First-principles data

MgCd₂Te₃ (space group Cmc2₁) was studied in TM, where its unit cell volume (Z = 4) equals 815.4 Å³.

Li2ICl (space group P4/mmm) was studied in SevenNet-0 (machine-learned potential), where its volume of the conventional unit cell equals 91.04 Å³ and its number of formula units Z equals 1.

IrGe2 (space group Fm-3m) was studied in r²SCAN, where its unit cell volume (Z = 4) equals 207.1 Å³.

BAl3PSb3 (space group R3m) was studied in r²SCAN, where its cell volume (hexagonal axes) equals 602.0 Å³, its number of atoms in the cell equals 24 and its volume per atom equals 25.09 Å³.

PdPt₃S₄ (space group C2/m) was studied in PET-MAD-S 1.6 (machine-learned potential), where its unit cell volume equals 272.4 Å³, its number of formula units Z equals 2 and its volume per atom equals 17.03 Å³.

Within r²SCAN+D3(BJ), PdNb₂S₆ (space group C2/m) is found to have a cell volume V of 345.6 Å³ and a number of formula units Z of 2.

La4InSbS9 (space group P41212) was studied in GGA-PBEsol, where its cell volume V equals 2902 Å³ and its number of formula units Z equals 8.

Within HSE, Sn₅Ge₄Pb₃ (space group Cm) is found to have a cell volume V (Z = 2) of 773.9 Å³ and a volume per atom of 32.25 Å³.

ordered Zr₀.₇₅Hf₀.₂₅Se₀.₅Te₁.₅ (space group P2/m) was studied in rev-vdW-DF2, where its unit cell volume equals 345.6 Å³ and its number of atoms in the cell equals 12.

NaAgGa₂Te₄ (space group I4̄2m) was studied in HSE, where its volume of the unit cell equals 518.2 Å³ and its number of atoms in the cell equals 16.

CuIn2PS2 (space group I-4m2) was studied in GGA-PBEsol, where its unit cell volume (Z = 2) equals 267.6 Å³.

Within GGA-PBEsol, Cd3Hg2Se3Te2 (space group Cm) is found to have a conventional cell volume of 612.3 Å³ and a number of formula units Z of 2.